compound & space group & system & theory & remark & magnetic moment [μB per atom] \\
\hline
NiRh4Cu & P4/mmm & - & DFT-r2SCAN & - & 0.46 \\
Na2Ba6Pd & Fm-3m & - & optB86b-vdW & - & 0.00 \\
Li8Nb2O9 & P-1 & - & DFT-r2SCAN & - & 0.00 \\
RaLa2ZnTe5 & I4/mcm & - & DFT-r2SCAN & - & 0.00 \\
PuIn & P4/mmm & - & DFT-HSE06 & - & 2.86 \\
Ba4FeTa10O30 & Imm2 & - & r2SCAN+U & - & 0.09 \\
SiAsS & Pnna & - & optB86b-vdW & - & 0.00 \\
Lu5Si4 & P2_1/c & - & DFT-r2SCAN & - & 0.03 \\
Co21Ga2B6 & Fm-3m & pressure: 8 GPa & DFT-r2SCAN & - & 0.86 \\
Sc3C4 & Immm & - & DFT-r2SCAN & - & 0.00 \\
K3GeO3(NH2) & P-1 & - & DFT-r2SCAN & - & 0.00 \\
NiIr2Pt & P4mm & - & DFT-r2SCAN & - & 0.00 \\
LaMnSbO & P4/nmm & - & DFT-r2SCAN & - & 0.00 \\
La2YRhO6 & R-3 & - & DFT-r2SCAN & - & 0.00 \\
CoP2O6 & P-31m & - & DFT-HSE06 & not the ground state & 0.33 \\
CoAl4 & R-3m & - & HISS & doubtful: the run may have ended in a false, metastable or unconverged electronic or spin state & 0.29 \\